DFT results

When CsSbP$_{2}$O$_{8}$ (space group R$\bar{3}$, rhombohedral) is calculated with r2SCAN, the energy above the convex hull is 0.0 meV/atom, the atomization energy per atom is 4.92 eV per atom, the ρ$_{calc}$ is 3.92 g cm⁻³ and the formation energy per atom including spin-orbit coupling is -2.185 eV per atom. We ran r2SCAN+rVV10 on C6H4Cl2CuN2 (space group P21/c) and found that its energy above the convex hull is 283 meV/atom, its atomization energy per atom is 4.88 eV per atom and its ρ$_{calc}$ is 2.03 g cm⁻³. When Cs$_{2}$CO$_{3}$ (space group P2$_{1}$/c, monoclinic) is calculated with r2SCAN, the energy above the convex hull is 0.0 meV/atom, the atomization energy per atom is 4.80 eV per atom and the ρ$_{calc}$ is 4.26 g cm⁻³. Experiment gives Cs2CO3 (P21/c) a density of 4.24 g/cm³ (monoclinic, 298 K). When CuAgNa$_{2}$F$_{6}$ (space group P2$_{1}$/c, monoclinic) is calculated with r2SCAN, the energy above the convex hull is 0.0 meV/atom, the atomization energy per atom is 3.59 eV per atom and the ρ$_{calc}$ is 4.37 g cm⁻³. When ordered In$_{0.5}$Al$_{0.5}$BO$_{3}$ (space group R$\bar{3}$, rhombohedral) is calculated with r2SCAN, the energy above the convex hull is 0.0 meV/atom, the atomization energy per atom is 6.17 eV per atom and the ρ$_{calc}$ is 4.72 g cm⁻³. When CdCl2-type NiCl2 (space group R-3m) is calculated with r2SCAN+U+rVV10, the energy above the convex hull is 0.0 meV/atom and the ρ$_{calc}$ is 3.60 g cm⁻³. Experimentally, NiCl2 (R-3m) has a density of 3.51 g/cm³ (298 K). We ran r2SCAN on RbBaN$_{3}$H$_{6}$ (space group C2/c, monoclinic) and found that its energy above the convex hull is 2 meV/atom, its atomization energy per atom is 3.37 eV per atom and its ρ$_{calc}$ is 2.99 g cm⁻³. We ran r2SCAN+rVV10 on Fr2CoSe2 (space group Ibam) and found that its energy above the convex hull is 0.0 meV/atom, its ρ$_{calc}$ is 6.16 g cm⁻³ and its formation energy per atom including spin-orbit coupling is -0.962 eV per atom. We ran r2SCAN+rVV10 on BiNaRbCs (space group P$\bar{3}$m1, trigonal) and found that its energy above the convex hull is 3 meV/atom, its atomization energy per atom is 1.84 eV per atom, its ρ$_{calc}$ is 4.20 g cm⁻³ and its formation energy per atom including spin-orbit coupling is -0.512 eV per atom. We ran r2SCAN+rVV10 on C32H32N2O4S4 (space group P-1) and found that its energy above the convex hull is 169 meV/atom, its atomization energy per atom is 4.93 eV per atom and its ρ$_{calc}$ is 1.45 g cm⁻³. When C$_{6}$H$_{10}$N$_{8}$O$_{12}$Sr (space group C2/c, monoclinic) is calculated with r2SCAN+rVV10, the energy above the convex hull is 471 meV/atom, the atomization energy per atom is 4.46 eV per atom and the ρ$_{calc}$ is 2.19 g cm⁻³. We ran r2SCAN+rVV10 on KMnPuS3 (space group Cmcm) and found that its energy above the convex hull is 33 meV/atom, its atomization energy per atom is 4.54 eV per atom, its ρ$_{calc}$ is 4.74 g cm⁻³ and its formation energy per atom including spin-orbit coupling is -1.640 eV per atom. When Fe3Pu(BO3)4 (space group C2) is calculated with r2SCAN+U, the energy above the convex hull is 34 meV/atom, the ρ$_{calc}$ is 5.28 g cm⁻³ and the formation energy per atom including spin-orbit coupling is -2.438 eV per atom. We ran r2SCAN+rVV10 on AuGa4Te7 (space group Pmn21) and found that its energy above the convex hull is 93 meV/atom, its atomization energy per atom is 3.03 eV per atom, its ρ$_{calc}$ is 5.66 g cm⁻³ and its formation energy per atom including spin-orbit coupling is -0.231 eV per atom. When TcLi$_{4}$O$_{4}$ (space group P$\bar{1}$, triclinic) is calculated with r2SCAN, the energy above the convex hull is 22 meV/atom, the atomization energy per atom is 4.64 eV per atom and the ρ$_{calc}$ is 3.67 g cm⁻³. When LiCoC4O4 (space group P-43m) is calculated with r2SCAN, the energy above the convex hull is 338 meV/atom, the atomization energy per atom is 5.66 eV per atom and the ρ$_{calc}$ is 1.72 g cm⁻³.